According to r2SCAN+rVV10, CsBrCl (I4/mmm, no. 139) has an energy above hull of 25 meV/atom, a cohesive energy of 2.76 eV/atom and a density of 3.46 g/cm³.
At the DFT (r2SCAN) level, ZnV2Te2O10 (P-1) shows an energy above hull of 0.0 meV/atom, a cohesive energy of 4.75 eV/atom, a density of 5.35 g/cm³ and a formation energy with spin-orbit coupling of -1.821 eV/atom.
According to DFT (r2SCAN), Li₂Mg₂S₃O₁₂ (Pbcn, no. 60) has an energy above hull of 0.0 meV/atom, a cohesive energy of 4.71 eV/atom and a density of 2.57 g/cm³.
According to r2SCAN+rVV10, Sb₃SCl₇ (Cm, no. 8) has an energy above hull of 60 meV/atom, a cohesive energy of 2.80 eV/atom, a density of 3.22 g/cm³ and a formation energy with spin-orbit coupling of -0.917 eV/atom.
At the r2SCAN+rVV10 level, ZrLa₂Cs₂Se₆ (C2/m, no. 12) shows an energy above hull of 42 meV/atom, a cohesive energy of 4.86 eV/atom and a density of 4.67 g/cm³.
At the r2SCAN+rVV10 level, CdYCsTe₃ (Cmcm, no. 63) shows an energy above hull of 0.0 meV/atom, a cohesive energy of 3.64 eV/atom, a density of 5.37 g/cm³ and a formation energy with spin-orbit coupling of -1.301 eV/atom.
At the r2SCAN+rVV10 level, C₁₅H₁₄BrCuN₃O₂ (P1̄, no. 2) shows an energy above hull of 206 meV/atom, a cohesive energy of 4.99 eV/atom and a density of 1.80 g/cm³.
At the DFT (r2SCAN) level, CsKTeO3 (P-3m1) shows an energy above hull of 0.0 meV/atom, a cohesive energy of 3.69 eV/atom, a density of 4.25 g/cm³ and a formation energy with spin-orbit coupling of -1.627 eV/atom.
At the r2SCAN+rVV10 level, C₉H₂₁ClF₃N₃Si (R3c, no. 161) shows an energy above hull of 133 meV/atom, a cohesive energy of 4.26 eV/atom and a density of 1.56 g/cm³.
At the r2SCAN+rVV10 level, HgSeHBr (Cm, no. 8) shows an energy above hull of 72 meV/atom, a cohesive energy of 2.06 eV/atom, a density of 6.01 g/cm³ and a formation energy with spin-orbit coupling of -0.244 eV/atom.
At the r2SCAN+rVV10 level, Na4HgBi2 (R-3m) shows an energy above hull of 51 meV/atom, a cohesive energy of 1.84 eV/atom, a density of 4.85 g/cm³ and a formation energy with spin-orbit coupling of -0.364 eV/atom.
According to DFT (r2SCAN), Cs3Rb3ZnF8 (R-3m) has an energy above hull of 55 meV/atom, a cohesive energy of 3.66 eV/atom and a density of 4.05 g/cm³.
At the r2SCAN+rVV10 level, MnCuYTe₃ (Cmcm, no. 63) shows an energy above hull of 83 meV/atom, a cohesive energy of 4.07 eV/atom, a density of 5.79 g/cm³ and a formation energy with spin-orbit coupling of -0.816 eV/atom.
At the r2SCAN+U level, WO₅P (C2/c, no. 15) shows an energy above hull of 15 meV/atom and a density of 5.67 g/cm³.
According to r2SCAN+rVV10, PuU₂Tl₃Te₆ (C2/m, no. 12) has an energy above hull of 0.0 meV/atom, a cohesive energy of 4.06 eV/atom and a density of 8.19 g/cm³.
At the r2SCAN+U level, CrNiMg₆O₈ (P4/mmm, no. 123) shows an energy above hull of 111 meV/atom and a density of 4.23 g/cm³.
In the lab, SnSrO3 (orthorhombic, Pnma) shows a density of 6.56 g/cm³ (powder, X-ray density). According to DFT (r2SCAN), SnSrO₃ (C2/c, no. 15) has an energy above hull of 116 meV/atom, a cohesive energy of 5.08 eV/atom, a density of 5.55 g/cm³ and a formation energy with spin-orbit coupling of -2.361 eV/atom.
Experimentally, HBr(H2O)3 (Aea2) has a density of 2.06 g/cm³ (single crystal, 211 K, X-ray density, X-ray diffraction). At the r2SCAN+rVV10 level, (H3O)Br·2H2O (P1) shows an energy above hull of 21 meV/atom, a cohesive energy of 3.36 eV/atom and a density of 1.99 g/cm³.
At the r2SCAN+rVV10 level, Bi₂Ba₅O₂ (P4/mmm, no. 123) shows an energy above hull of 42 meV/atom, a cohesive energy of 4.37 eV/atom, a density of 6.19 g/cm³ and a formation energy with spin-orbit coupling of -1.921 eV/atom.
At the r2SCAN+rVV10 level, Rb3GdI6 (C2) shows an energy above hull of 56 meV/atom, a cohesive energy of 3.19 eV/atom, a density of 3.80 g/cm³ and a formation energy with spin-orbit coupling of -1.623 eV/atom.
According to DFT (r2SCAN), Ra2CuPoO6 (I4/mmm) has an energy above hull of 11 meV/atom, a cohesive energy of 4.32 eV/atom, a density of 9.08 g/cm³ and a formation energy with spin-orbit coupling of -1.646 eV/atom.
At the DFT (r2SCAN) level, Nb₄Ca₅O₁₅ (P3̄m1, no. 164) shows an energy above hull of 94 meV/atom, a cohesive energy of 6.40 eV/atom and a density of 4.43 g/cm³.
According to r2SCAN+rVV10, SnHgRb₂Br₆ (R3̄, no. 148) has an energy above hull of 53 meV/atom, a cohesive energy of 2.69 eV/atom, a density of 4.63 g/cm³ and a formation energy with spin-orbit coupling of -1.203 eV/atom.
According to DFT (r2SCAN), CoGaIO6 (P-31c) has an energy above hull of 86 meV/atom, a cohesive energy of 3.85 eV/atom, a density of 6.00 g/cm³ and a formation energy with spin-orbit coupling of -0.964 eV/atom.
According to r2SCAN+U, PdNiLiO₄ (Imma, no. 74) has an energy above hull of 0.0 meV/atom and a density of 5.46 g/cm³.
According to r2SCAN+U, Ca2FeMoO6 (C2/m) has an energy above hull of 42 meV/atom and a density of 4.63 g/cm³.
According to DFT (r2SCAN), TaSrO₂N (Ima2, no. 46) has an energy above hull of 0.0 meV/atom, a cohesive energy of 6.72 eV/atom, a density of 7.98 g/cm³ and a formation energy with spin-orbit coupling of -2.672 eV/atom.
At the DFT (r2SCAN) level, Cu₂Cs₂F₇ (C2/m, no. 12) shows an energy above hull of 70 meV/atom, a cohesive energy of 3.62 eV/atom and a density of 4.64 g/cm³.
According to r2SCAN+U, InScMnF₆ (P312, no. 149) has an energy above hull of 69 meV/atom and a density of 3.48 g/cm³.
At the r2SCAN+rVV10 level, C₁₆H₁₂N₄O₂S (P1̄, no. 2) shows an energy above hull of 375 meV/atom, a cohesive energy of 5.07 eV/atom and a density of 1.54 g/cm³.
According to r2SCAN+rVV10, V2S9 (C2/c) has an energy above hull of 25 meV/atom, a cohesive energy of 3.99 eV/atom and a density of 2.80 g/cm³.
At the DFT (r2SCAN) level, FePTe (P21/c) shows an energy above hull of 74 meV/atom, a cohesive energy of 3.67 eV/atom, a density of 7.16 g/cm³ and a formation energy with spin-orbit coupling of -0.221 eV/atom.